Simulation summary

Formula	Symmetry	Theory	Result
SrMg2InGa intermetallic	I4mm, #107	r²SCAN	electrons per atom (filled shells, Ga 4p) 3.4; band centre from the Fermi level (filled shells, Ga 4p) -1.60 eV
Sc3Cu2Au intermetallic	P4/mmm, #123	r²SCAN	electrons per atom (filled shells, Sc 3d) 1.9; band centre from the Fermi level (filled shells, Sc 3d) -2.01 eV; electrons per atom (filled shells, Cu 3d) 9.7; band centre from the Fermi level (filled shells, Cu 3d) -3.32 eV; electrons per atom (filled shells, Au 5d) 9.6; band centre from the Fermi level (filled shells, Au 5d) -5.30 eV
Na2MgZn2Se4 (sodium magnesium zinc selenide)	C2/m, #12	r²SCAN	electrons per atom (filled shells, Zn 3d) 10; band centre from the valence band top (filled shells, Zn 3d) -6.78 eV; electrons per atom (filled shells, Se 4p) 5.3; band centre from the valence band top (filled shells, Se 4p) -2.22 eV
RaCuAmO2(BO3)	P4bm, #100	r2SCAN+U	electrons per atom (filled shells, Cu 3d) 9.3; band centre from the valence band top (filled shells, Cu 3d) -4.52 eV; electrons per atom (filled shells, Am 6d) 1.2; band centre from the valence band top (filled shells, Am 6d) -4.53 eV; electrons per atom (filled shells, Am 5f) 6.2; band centre from the valence band top (filled shells, Am 5f) -0.51 eV